* zinc blende ZnS (space group F-43m): PET-OMat-S (machine-learned potential) unit cell volume (Z = 4) 161.7 Å³
* FeOCl (space group P2/c): rVV10 unit cell volume (Z = 2) 97.29 Å³, volume per atom 16.21 Å³
* Zr₂WAu (space group Fm-3m): HSE12s unit cell volume 304.4 Å³, number of atoms in the cell 16
* InAu2Sb (space group P1): DFT-r2SCAN unit cell volume (Z = 1) 88.25 Å³
* Pb₃ZnS₃Te (space group R3m): PBEsol+U unit cell volume (hexagonal axes) 657.2 Å³, number of formula units Z 3
* half-Heusler TiPtSn: PET-OMat (a learned potential that was trained on PBE), at its own relaxed structure and not DFT's unit cell volume (Z = 4) 241.9 Å³
* LaPt2Zn3 (space group P6/mmm): PET-MAD-S 1.6 (machine-learned potential) unit cell volume 108.6 Å³, number of atoms in the cell 6
* Pt₂NiAgAl₈ (space group P2/m): DFT-PBEsol unit cell volume 174.7 Å³, number of formula units Z 1
* PrCd3P3 (space group P63/mmc): DFT-HSE06 unit cell volume (14 atoms) 338.1 Å³
* Tutton salt Rb₂Zn(SeO₄)₂·6H₂O: DFT-r2SCAN unit cell volume (Z = 2) 718.6 Å³, volume per atom 11.59 Å³
* Ca2MoO5 (space group C2): DFT-r2SCAN unit cell volume 240.5 Å³, number of atoms in the cell 16, volume per atom 15.03 Å³
* ordered Sr₀.₅Ca₁.₅Zn (space group P4mm): DFT-PBEsol unit cell volume (6 atoms) 182.8 Å³, volume per atom 30.47 Å³
* NiAuAgIn2 (space group P3m1): DFT-PBEsol unit cell volume 92.88 Å³, number of atoms in the cell 5, volume per atom 18.58 Å³
* La5AuS8 (space group I-4): DFT-PBEsol unit cell volume 632.2 Å³, number of atoms in the cell 28, volume per atom 22.58 Å³
* L21 FeCo₂In: DFT-PBEsol unit cell volume (Z = 4) 204.3 Å³
* RhZnSb (space group Pnma): DFT-PBEsol unit cell volume 221.0 Å³, number of atoms in the cell 12
* In2(CN2)3 (space group C2/m): DFT-HSE06 unit cell volume (22 atoms) 310.9 Å³, volume per atom 14.13 Å³
* PbNp₂O₈ (space group C2/m): DFT-r2SCAN unit cell volume (Z = 2) 353.3 Å³, volume per atom 16.06 Å³
* Hf3SSe3Te2 (space group P3m1): DFT (LDA) unit cell volume 218.9 Å³, number of formula units Z 1
* B3 AlP: DFT-r2SCAN unit cell volume (Z = 4) 163.9 Å³, volume per atom 20.48 Å³
* rhombohedral perovskite LaGaO₃: SevenNet-l3i5 (machine-learned potential) unit cell volume (hexagonal axes, 30 atoms) 364.9 Å³
* Sr₃P₄ (space group Fdd2): DFT-PBEsol unit cell volume (56 atoms) 1411 Å³, volume per atom 25.20 Å³
* ordered CdSe₀.₂₅S₀.₇₅ (space group P-43m): SevenNet-0 (machine-learned potential) unit cell volume (8 atoms) 217.3 Å³
* Nb8Rh (space group I4/mmm): rVV10 unit cell volume 323.8 Å³, number of formula units Z 2